We ran r2SCAN on Zr5Co2Ir (I4/mcm, no. 140) and found that its PDOS(EF) of zirconium 4d orbitals per eV per atom of Zr is 0.91, its PDOS(EF) of cobalt 3d orbitals per eV per atom of Co is 0.65 and its PDOS(EF) of iridium 5d orbitals per eV per atom of Ir is 0.22.

When MgZn2Al (P4/mmm, no. 123) is calculated with r2SCAN, the PDOS(EF) of zinc 3d orbitals per eV per atom of Zn is 0.010 and the PDOS(EF) of aluminum 3p orbitals per eV per atom of Al is 0.42.

When NiRuP (P4/nmm) is calculated with r2SCAN, the PDOS(EF) of nickel 3d orbitals per eV per atom of Ni is 0.38, the PDOS(EF) of ruthenium 4d orbitals per eV per atom of Ru is 0.61 and the PDOS(EF) of phosphorus 3p orbitals per eV per atom of P is 0.11.

We ran r²SCAN+rVV10 on Sb2F13 (P-1, no. 2) and found that its PDOS(EF) of antimony 5s orbitals per eV per atom of Sb is 0.00, its PDOS(EF) of antimony 5p orbitals per eV per atom of Sb is 0.002 and its PDOS(EF) of fluorine 2p orbitals per eV per atom of F is 0.60.

We ran r²SCAN+rVV10 on KCeVS4 (P2_1/m, no. 11) and found that its PDOS(EF) of cerium 5d orbitals per eV per atom of Ce is 0.10, its PDOS(EF) of cerium 4f orbitals per eV per atom of Ce is 0.20, its PDOS(EF) of vanadium 3d orbitals per eV per atom of V is 1.30 and its PDOS(EF) of sulfur 3p orbitals per eV per atom of S is 0.13.

When Ir3ZnB2 (Pmma, no. 51) is calculated with r2SCAN, the PDOS(EF) of iridium 5d orbitals per eV per atom of Ir is 0.42, the PDOS(EF) of zinc 3d orbitals per eV per atom of Zn is 0.014 and the PDOS(EF) of boron 2p orbitals per eV per atom of B is 0.092.

When Li2Pd2Cd2InSn (P-4m2, no. 115) is calculated with r2SCAN, the PDOS(EF) of palladium 4d orbitals per eV per atom of Pd is 0.17, the PDOS(EF) of cadmium 4d orbitals per eV per atom of Cd is 0.009, the PDOS(EF) of indium 5s orbitals per eV per atom of In is 0.070, the PDOS(EF) of indium 5p orbitals per eV per atom of In is 0.53, the PDOS(EF) of tin 5s orbitals per eV per atom of Sn is 0.060 and the PDOS(EF) of tin 5p orbitals per eV per atom of Sn is 0.53.

When Ba2Au4Zn3In (P-4m2, no. 115) is calculated with r2SCAN, the PDOS(EF) of barium 5d orbitals per eV per atom of Ba is 0.61, the PDOS(EF) of gold 5d orbitals per eV per atom of Au is 0.055, the PDOS(EF) of zinc 3d orbitals per eV per atom of Zn is 0.005, the PDOS(EF) of indium 5s orbitals per eV per atom of In is 0.037 and the PDOS(EF) of indium 5p orbitals per eV per atom of In is 0.98.

We ran r2SCAN on Ca2NiRhSn4 (Amm2, no. 38) and found that its PDOS(EF) of calcium 3d orbitals per eV per atom of Ca is 0.25, its PDOS(EF) of nickel 3d orbitals per eV per atom of Ni is 0.42, its PDOS(EF) of rhodium 4d orbitals per eV per atom of Rh is 0.42, its PDOS(EF) of tin 5s orbitals per eV per atom of Sn is 0.074 and its PDOS(EF) of tin 5p orbitals per eV per atom of Sn is 0.30.

We ran r2SCAN on SmCoGa4 (Cmcm, no. 63) and found that its PDOS(EF) of samarium 5d orbitals per eV per atom of Sm is 0.35, its PDOS(EF) of cobalt 3d orbitals per eV per atom of Co is 0.63, its PDOS(EF) of gallium 4s orbitals per eV per atom of Ga is 0.043 and its PDOS(EF) of gallium 4p orbitals per eV per atom of Ga is 0.18.

We ran r2SCAN on Ba2Ga7Si (P-4m2) and found that its PDOS(EF) of barium 5d orbitals per eV per atom of Ba is 0.17, its PDOS(EF) of gallium 4s orbitals per eV per atom of Ga is 0.038, its PDOS(EF) of gallium 4p orbitals per eV per atom of Ga is 0.19 and its PDOS(EF) of silicon 3p orbitals per eV per atom of Si is 0.25.

We ran r2SCAN on Ag3ZnAl3 (R3m, no. 160) and found that its PDOS(EF) of silver 4d orbitals per eV per atom of Ag is 0.036, its PDOS(EF) of zinc 3d orbitals per eV per atom of Zn is 0.006 and its PDOS(EF) of aluminum 3p orbitals per eV per atom of Al is 0.24.

When Cu8Al (I4/mmm, no. 139) is calculated with r2SCAN, the PDOS(EF) of copper 3d orbitals per eV per atom of Cu is 0.11 and the PDOS(EF) of aluminum 3p orbitals per eV per atom of Al is 0.51.

When LaNiHf2N4 (Cmcm, no. 63) is calculated with r2SCAN, the PDOS(EF) of lanthanum 5d orbitals per eV per atom of La is 0.077, the PDOS(EF) of lanthanum 4f orbitals per eV per atom of La is 0.048, the PDOS(EF) of nickel 3d orbitals per eV per atom of Ni is 0.94, the PDOS(EF) of hafnium 5d orbitals per eV per atom of Hf is 0.059 and the PDOS(EF) of nitrogen 2p orbitals per eV per atom of N is 0.15.

When ordered Hf0.5Zr0.5B2 (Pmmm, no. 47) is calculated with r2SCAN, the PDOS(EF) of hafnium 5d orbitals per eV per atom of Hf is 0.18, the PDOS(EF) of zirconium 4d orbitals per eV per atom of Zr is 0.21 and the PDOS(EF) of boron 2p orbitals per eV per atom of B is 0.036.

We ran r2SCAN on Ta6Mo5Si (Immm, no. 71) and found that its PDOS(EF) of tantalum 5d orbitals per eV per atom of Ta is 0.37, its PDOS(EF) of molybdenum 4d orbitals per eV per atom of Mo is 0.47 and its PDOS(EF) of silicon 3p orbitals per eV per atom of Si is 0.23.

When Co3Pt (Pmmn, no. 59) is calculated with r2SCAN, the PDOS(EF) of cobalt 3d orbitals per eV per atom of Co is 0.49 and the PDOS(EF) of platinum 5d orbitals per eV per atom of Pt is 0.20.

We ran r2SCAN on LaFe4Ge6 (I-42m) and found that its PDOS(EF) of lanthanum 5d orbitals per eV per atom of La is 0.056, its PDOS(EF) of lanthanum 4f orbitals per eV per atom of La is 0.018, its PDOS(EF) of iron 3d orbitals per eV per atom of Fe is 0.22, its PDOS(EF) of germanium 4s orbitals per eV per atom of Ge is 0.005 and its PDOS(EF) of germanium 4p orbitals per eV per atom of Ge is 0.039.

When Mg2ZnGa8 (P4/mmm, no. 123) is calculated with r2SCAN, the PDOS(EF) of zinc 3d orbitals per eV per atom of Zn is 0.014, the PDOS(EF) of gallium 4s orbitals per eV per atom of Ga is 0.11 and the PDOS(EF) of gallium 4p orbitals per eV per atom of Ga is 0.28.

We ran r2SCAN on SrNiRhP2 (I-4m2, no. 119) and found that its PDOS(EF) of strontium 4d orbitals per eV per atom of Sr is 0.42, its PDOS(EF) of nickel 3d orbitals per eV per atom of Ni is 0.98, its PDOS(EF) of rhodium 4d orbitals per eV per atom of Rh is 0.95 and its PDOS(EF) of phosphorus 3p orbitals per eV per atom of P is 0.51.

When VCo (Pm-3m, no. 221) is calculated with r2SCAN, the PDOS(EF) of vanadium 3d orbitals per eV per atom of V is 0.60 and the PDOS(EF) of cobalt 3d orbitals per eV per atom of Co is 0.12.

We ran r2SCAN on AuZnAl (Fddd, no. 70) and found that its PDOS(EF) of gold 5d orbitals per eV per atom of Au is 0.063, its PDOS(EF) of zinc 3d orbitals per eV per atom of Zn is 0.008 and its PDOS(EF) of aluminum 3p orbitals per eV per atom of Al is 0.40.

We ran r2SCAN on Sr3Ca2Mg (Cmmm, no. 65) and found that its PDOS(EF) of strontium 4d orbitals per eV per atom of Sr is 1.29 and its PDOS(EF) of calcium 3d orbitals per eV per atom of Ca is 0.67.

When HfNb4In (Cmmm, no. 65) is calculated with r2SCAN, the PDOS(EF) of hafnium 5d orbitals per eV per atom of Hf is 0.55, the PDOS(EF) of niobium 4d orbitals per eV per atom of Nb is 0.73, the PDOS(EF) of indium 5s orbitals per eV per atom of In is 0.038 and the PDOS(EF) of indium 5p orbitals per eV per atom of In is 0.27.